{"compound": "triclinic AlPSe2S2", "space_group": "P1", "method": "r²SCAN+rVV10", "C44 [GPa]": 31.3, "C55 [GPa]": 30.8, "C66 [GPa]": 15.4, "C14 [GPa]": 2.0, "C15 [GPa]": -2.7, "C16 [GPa]": -1.7}
{"compound": "tetragonal V4Cr3Ir", "space_group": "P4/mmm", "method": "r²SCAN", "C11 [GPa]": 293, "C12 [GPa]": 126, "C13 [GPa]": 65.9, "C33 [GPa]": 365, "C44 [GPa]": 88.2, "C66 [GPa]": 143}
{"compound": "monoclinic Bi2PdAuO6", "space_group": "P21/c", "method": "r²SCAN", "C11 [GPa]": 148, "C12 [GPa]": 109, "C13 [GPa]": 59.6, "C22 [GPa]": 158, "C23 [GPa]": 83.8, "C33 [GPa]": 92.1}
{"compound": "monoclinic ScAg3Au", "space_group": "Cm", "method": "r²SCAN", "C44 [GPa]": 64.0, "C55 [GPa]": 31.5, "C66 [GPa]": 66.3, "C15 [GPa]": 12.8, "C25 [GPa]": -2.6, "C35 [GPa]": -10.1}
{"compound": "Ca2Pd2Zn3", "space_group": "C2/m", "method": "r²SCAN", "C46 [GPa]": -0.4}
{"compound": "LaPd2ZnAl", "space_group": "P4/nmm", "method": "r²SCAN", "C11 [GPa]": 128, "C12 [GPa]": 72.9, "C13 [GPa]": 93.1, "C33 [GPa]": 123, "C44 [GPa]": 21.3, "C66 [GPa]": 8.4}
{"compound": "tetragonal Cr4GaAl", "space_group": "P4/mmm", "method": "r²SCAN", "C11 [GPa]": 226, "C12 [GPa]": 67.5, "C13 [GPa]": 47.9, "C33 [GPa]": 182, "C44 [GPa]": 134, "C66 [GPa]": 135}
{"compound": "orthorhombic WIrPt", "space_group": "Imm2", "method": "r²SCAN", "C44 [GPa]": 232, "C55 [GPa]": 114, "C66 [GPa]": 219}
{"compound": "monoclinic Y3Fe2Ge4", "space_group": "C2/m", "method": "r²SCAN", "C46 [GPa]": 10.5}
{"compound": "tetragonal Y2CoZnC", "space_group": "P4/mmm", "method": "r²SCAN", "C11 [GPa]": 210, "C12 [GPa]": 31.1, "C13 [GPa]": 36.0, "C33 [GPa]": 277, "C44 [GPa]": 49.5, "C66 [GPa]": 31.2}
{"compound": "monoclinic Ba3B6O11(OH)2", "space_group": "Pc", "method": "r²SCAN", "C46 [GPa]": 14.5}
{"compound": "Pt6Cu5Si", "space_group": "Cmmm", "method": "r²SCAN", "C44 [GPa]": 98.3, "C55 [GPa]": 98.8, "C66 [GPa]": 86.0}